ZrSeS in P3m1, no. 156 was studied in r²SCAN+rVV10, where its mean phonon frequency (Zr) equals 153 cm-1, its mean phonon frequency (Se) equals 150 cm-1 and its mean phonon frequency (S) equals 248 cm-1.
Within r²SCAN+SOC, YNbP₂O₁₂S in Cc, no. 9 is found to have a valence spin splitting of 0.00 meV and a conduction spin splitting of 0.00 meV.
Within r²SCAN, Hf₄Ca₄O₁₁ in Pm, no. 6 is found to have a gap slope with pressure of -5.0 meV/GPa, a calculated gap slope with log volume of 0.72 eV, a calculated least direct gap slope with log volume of 0.72 eV and a hydrostatic bulk modulus of 146 GPa.
Within r²SCAN, Y6ZnSn2 in P-62m is found to have a magnetic moment of 0.49 μB per atom.
AcLiFr₂Cl₆ in Fm3̄m, no. 225 was studied in r²SCAN+rVV10, where its field gradient Vzz (Fr) equals 0.00 ×10²¹ V/m², its field gradient Vzz (Li) equals 0.00 ×10²¹ V/m², its field gradient Vzz (Ac) equals 0.00 ×10²¹ V/m², its field gradient Vzz (Cl) equals 2.01 ×10²¹ V/m², its field gradient's asymmetry (Cl) equals 0.00 and its quadrupole coupling size (Cl) equals 3.97 MHz.
a Pt₃Ga/GaN(0001) Schottky junction was studied in r²SCAN with HSE06 band edges (remark: this method failed its lab check), where its electron barrier equals 1.53 eV and its hole barrier equals 1.62 eV.
Within HSE, Ba2Au7Sb in P-4m2 is found to have a calculated band gap with spin-orbit coupling of 0.00 eV.
Within SevenNet-0 (machine-learned potential), ZnAuTi₄C₂ in P6̄m2, no. 187 is found to have a lowest optical phonon at the zone centre (negative if imaginary) of 58.60 cm⁻¹.